Computed values

Task: estimate the DFT-HSE06 result for Hf2InN (R-3m, #166).
Answer: unit-cell volume (hexagonal axes, Z = 3) 201.4 Å³

Task: estimate the PET-MAD-S 1.6 (machine-learned potential) result for Y8Au4MgInGa2 (P2/m, #10).
Answer: unit-cell volume (16 atoms) 381.4 Å³

Q: What does r2SCAN+rVV10 give for MgCdSiSe4 (I-4)?
A: The unit-cell volume (14 atoms) is 357.1 Å³ and the volume per atom is 25.51 Å³.

Q: What does rigid-ion Morse (force field) give for ZrTi3O8 (Cmmm, #65)?
A: The unit-cell volume (24 atoms) is 265.0 Å³ and the volume per atom is 11.04 Å³.

Q: What does PBE+U give for CaFe2B2O6 (I4/mcm, #140)?
A: The unit-cell volume is 550.9 Å³, the number of atoms in the cell is 44 and the volume per atom is 12.52 Å³.

Q: What does DFT-r2SCAN give for Zr3TaCr8 (R3m, #160)?
A: The unit-cell volume (hexagonal axes, 36 atoms) is 530.6 Å³.

Task: estimate the RPBE result for MoHg6 (Fm-3m, #225).
Answer: unit-cell volume 674.6 Å³, number of atoms in the cell 28 and volume per atom 24.09 Å³

Q: What does DFT (LDA) give for In2SnGeGa2Te6 (Amm2)?
A: The unit-cell volume is 650.4 Å³ and the number of formula units Z is 2.

Q: What does r2SCAN+SOC give for La2AsTe (R-3m, #166)?
A: The unit-cell volume (hexagonal axes, Z = 3) is 383.6 Å³.

Task: estimate the DFT-r2SCAN result for Co4IrRhSi2 (P-4m2, #115) (remark: doubtful: it relaxed to a cell whose proportions differ from the given one's by over 8%).
Answer: unit-cell volume 94.47 Å³, number of atoms in the cell 8 and volume per atom 11.81 Å³

Q: What does AM05 give for indium monotelluride-II?
A: The unit-cell volume (8 atoms) is 237.9 Å³.

Task: estimate the PET-OMat-S (machine-learned potential) result for MgGeSi2As4 (I-4, #82).
Answer: unit-cell volume (16 atoms) 387.8 Å³ and volume per atom 24.24 Å³

Q: What does DFT-r2SCAN give for TiAl3-type Pd3Tl (I4/mmm)?
A: The unit-cell volume is 132.2 Å³ and the number of atoms in the cell is 8.

Task: estimate the DFT (LDA) result for Hf2TaTiO8 (Pmm2, #25).
Answer: unit-cell volume 122.3 Å³ and number of formula units Z 1

Task: estimate the DFT-r2SCAN result for Ag3Au3Al2 (P-62m, #189).
Answer: unit-cell volume (8 atoms) 135.0 Å³

Q: What does r2SCAN+rVV10 give for TlEr3Te2 (Immm)?
A: The unit-cell volume (12 atoms) is 338.0 Å³.